DFT results

According to HSE06+D3(BJ), MoSeTe (Pm) has a unit-cell volume (6 atoms) of 127.3 Å³ and a volume per atom of 21.22 Å³.
At the DFT-r2SCAN level, lanthanum heptatantalate (P-6c2) shows a unit-cell volume of 676.1 Å³, a number of atoms in the cell of 54 and a volume per atom of 12.52 Å³.
According to DFT-r2SCAN, Mn5FeGe2 (Amm2) has a unit-cell volume (Z = 2) of 223.4 Å³.
According to rev-vdW-DF2, BGaN2 (P-6m2) has a unit-cell volume (4 atoms) of 48.99 Å³ and a volume per atom of 12.25 Å³.
According to DFT-r2SCAN, Au2Ba6ORh (P2_1/c) has a unit-cell volume (20 atoms) of 689.0 Å³ and a volume per atom of 34.45 Å³.
At the MACE-MPA-0 (machine-learned potential) level, Hf3NbO8 (Amm2) shows a unit-cell volume of 268.1 Å³ and a number of formula units Z of 2.
At the CHGNet 0.3.0+D3(BJ) (machine-learned potential) level, AsHg3ISe4 (P6_3mc) shows a unit-cell volume of 512.6 Å³, a number of formula units Z of 2 and a volume per atom of 28.48 Å³.
According to HSEsol, AuClCs2 (Fm-3m) has a unit-cell volume (16 atoms) of 578.1 Å³.
At the PET-OMAD-S (machine-learned potential) level, B6Nb2V (R-3m) shows a unit-cell volume (hexagonal axes, Z = 3) of 234.7 Å³.
According to DFT-r2SCAN, AgNiPd2Sc4 (R-3m) has a unit-cell volume (hexagonal axes) of 427.9 Å³ and a number of atoms in the cell of 24.
At the DFT-r2SCAN level, CoAsS (P213) shows a unit-cell volume of 172.0 Å³ and a number of formula units Z of 4.
According to DFT-r2SCAN, NiAs-type PtBi (P63/mmc) has a unit-cell volume of 92.25 Å³ and a number of formula units Z of 2.
At the DFT-r2SCAN level, O8SrV2Zr (P-3m1) shows a unit-cell volume (12 atoms) of 188.2 Å³ and a volume per atom of 15.68 Å³.
According to PET-OMat-S (machine-learned potential), Co9NbTaW (R3m) has a unit-cell volume (hexagonal axes, 36 atoms) of 427.1 Å³.
At the DFT-PBEsol level, BCoLaN (P4/nmm) shows a unit-cell volume (8 atoms) of 99.58 Å³.
At the CHGNet 0.3.0 (machine-learned potential) level, HfO4Sn (P-4m2) shows a unit-cell volume (6 atoms) of 69.74 Å³.
At the PET-OMat-S (machine-learned potential) level, HSY (P6_3/mmc) shows a unit-cell volume (Z = 2) of 91.12 Å³.
According to DFT-r2SCAN, La2MgO4 (Cmce) has a unit-cell volume of 384.7 Å³ and a number of formula units Z of 4.
At the SCAN level, spinel cadmium aluminum oxide (Fd-3m) shows a unit-cell volume of 586.5 Å³, a number of formula units Z of 8 and a volume per atom of 10.47 Å³.
At the DFT-HSE06 level, O6Th2Zr (Fmm2) shows a unit-cell volume of 483.1 Å³ and a number of atoms in the cell of 36.
At the MACE-MPA-0 (machine-learned potential) level, CuAu-type In0.5Ga0.5As shows a unit-cell volume (4 atoms) of 107.1 Å³ and a volume per atom of 26.78 Å³.
According to r²SCAN+rVV10, O6Rb2Se2Sr (R-3m) has a unit-cell volume (hexagonal axes) of 606.9 Å³, a number of atoms in the cell of 33 and a volume per atom of 18.39 Å³.
At the DFT-r2SCAN level, B5GaV3 (P-3m1) shows a unit-cell volume of 163.8 Å³ and a number of formula units Z of 2.
At the SevenNet-0 (machine-learned potential) level, Zr3C (Immm) shows a unit-cell volume (8 atoms) of 156.7 Å³ and a volume per atom of 19.59 Å³.
At the PET-OMAD-S (machine-learned potential) level, Ag2GaPd2 (Fmmm) shows a unit-cell volume (Z = 4) of 304.0 Å³ and a volume per atom of 15.20 Å³.
At the BEEF-vdW level, Lu2O5Sr3Te (P4/mmm) shows a unit-cell volume of 216.2 Å³ and a number of atoms in the cell of 11.
At the DFT-HSE06 level, C4GaTa2Ti (P2/m) shows a unit-cell volume of 85.41 Å³, a number of atoms in the cell of 8 and a volume per atom of 10.68 Å³.
According to DFT-PBEsol, CP2 (Pa-3) has a unit-cell volume of 138.6 Å³, a number of formula units Z of 4 and a volume per atom of 11.55 Å³.
At the GFN1-xTB (tight binding) level, CGe2Si7 (Imm2) shows a unit-cell volume (Z = 2) of 401.1 Å³.
According to DFT-PBEsol, Al4CoIr (P4/mmm) has a unit-cell volume (6 atoms) of 94.51 Å³.
At the DFT-r2SCAN level, GaP (Pnnm) shows a unit-cell volume of 493.9 Å³ and a number of formula units Z of 12.
At the DFT-PBEsol level, barium tellurate (P2_1/c) shows a unit-cell volume of 403.8 Å³, a number of atoms in the cell of 24 and a volume per atom of 16.82 Å³.